r2SCAN+rVV10 with HSE06 band edges run on R-3c AlF3(01-12) on P-31m CdAs2O6(10-10) finished: valence band offset of the film with respect to the substrate = -1.26 eV, conduction band offset of the film with respect to the substrate = 5.26 eV
PBEsol run on Ta3Rh5 in Amm2 finished: volume = 14.9 Å^3/atom
r²SCAN run on CdAsS2Br in C2/m finished: average As-site bond length (5 nearest neighbors) = 2.608 Å
r²SCAN run on Sr3RhAu2 in Pnma finished: (ρλ)_max (worst transport axis) = 44.2 ×10⁻¹⁶ Ω m²
r²SCAN run on YCu5Zn7 in Imm2 finished: optical absorption per unit volume of a small spherical particle in water between 400 and 700 nm = 22 μm²/μm³, optical absorption per unit volume of a small spherical particle in water between 700 and 1350 nm = 2.7 μm²/μm³
r²SCAN run on barium plutonate (BaPuO3) in Pnma finished: electron effective mass me* along the c direction = 4.0 m₀, effective electron mass in the a direction = 4.4 m₀, electron effective mass me* along the b direction = 6.2 m₀
r2SCAN+SOC run on CdSnSbAs in I212121, free holes (remark: The undoped crystal's own electrons and holes change the coefficient by 10 μV/K or more up to 10¹⁹ per cm³ at 300 K, up to 10¹⁹ at 600 K and up to 10²⁰ at 900 K, and the second set's often at heavier doping and lower temperature too. Those values, of which some even have their sign reversed, hang on the gap, and on giving electrons and holes the same relaxation time. r2SCAN usually makes a gap too narrow. HSE06 gives these bands a gap of 0.01 eV) finished: S at carrier concentration 1e+18 cm⁻³ and T = 600 K = -57 μV K⁻¹, S at carrier concentration 1e+19 cm⁻³ and T = 600 K = 74 μV K⁻¹, S at carrier concentration 1e+20 cm⁻³ and T = 600 K = 149 μV K⁻¹, S at carrier concentration 1e+21 cm⁻³ and T = 600 K = 66 μV K⁻¹
HSE06 run on C14H20N2O4 in C2/c finished: calculated E_gap = 4.33 eV